{"formula": "Ni3Cu", "sg": "Pmm2", "xc": "HSEsol", "magnetic moment [μB/formula unit]": 2.14}
{"formula": "Tl3CrSb2Te6", "sg": "C2/m, #12", "xc": "r2SCAN+rVV10", "magnetic moment [μB/formula unit]": 3.01}
{"formula": "Na2LaGdTe4", "sg": "Cccm, #66", "xc": "r2SCAN+rVV10", "magnetic moment per formula unit [μB]": 0.00}
{"formula": "WAlB", "sg": "Cmcm, #63", "xc": "DFT-r2SCAN", "magnetic moment per formula unit [μB]": 0.00}
{"formula": "Hf4TiC5", "sg": "I4/m", "xc": "DFT-r2SCAN", "total magnetization [μB per formula unit]": 0.00}
{"formula": "Rb2UZrO6", "sg": "Fm-3m", "xc": "DFT (LDA)", "total spin moment [μB per formula unit]": 0.00}
{"formula": "Na2YTe2Cl", "sg": "P-3m1, #164", "xc": "DFT-r2SCAN", "total spin moment per formula unit [μB]": 0.00}
{"formula": "marshite (CuI)", "xc": "r2SCAN+rVV10", "magnetic moment per formula unit [μB]": 0.00}
{"formula": "Ag2ZnSnO4", "sg": "Pna2_1, #33", "xc": "r2SCAN+rVV10", "magnetic moment [μB/formula unit]": 0.00}
{"formula": "ZrCuSi2", "sg": "P4/nmm", "xc": "DFT-r2SCAN", "total magnetic moment [μB per formula unit]": 0.00}
{"formula": "K5Pt2H2S4O12Cl4F", "sg": "Cm, #8", "xc": "DFT-r2SCAN", "total magnetic moment per formula unit [μB]": 0.00}
{"formula": "Ca2CrReO6", "sg": "Fm-3m, #225", "xc": "SCAN", "remark": "doubtful", "net moment per formula unit [μB]": 1.0}
{"formula": "Li6CrCl8", "sg": "I4/mmm", "xc": "r2SCAN+U", "total magnetic moment per formula unit [μB]": 4.00}
{"formula": "SrDyV2O6", "sg": "P-1, #2", "xc": "r2SCAN+U", "remark": "4f moments left out", "total magnetic moment [μB per formula unit]": 0.00}
{"formula": "K2GdIrO6", "sg": "Fm-3m", "xc": "DFT-r2SCAN", "total spin moment [μB/formula unit]": 5.04}
{"formula": "KCu3Mg2Ru2O12", "sg": "Pn-3, #201", "xc": "r2SCAN+U", "net magnetic moment [μB/formula unit]": 0.00}